DFT results

Calculations on Al2AsP (R-3m) with DFT (PBEsol) yield a resistivity times mean free path, ρλ (mean over directions) of 14.00 10⁻¹⁶ Ω m², a resistivity times mean free path, ρλ (in the basal plane) of 13.12 10⁻¹⁶ Ω m², a resistivity times mean free path, ρλ (along c) of 16.14 10⁻¹⁶ Ω m², a Poisson's ratio (Hill average) of 0.284, a longitudinal speed of sound in a polycrystal of 6.476 km/s and a transverse speed of sound in a polycrystal of 3.557 km/s.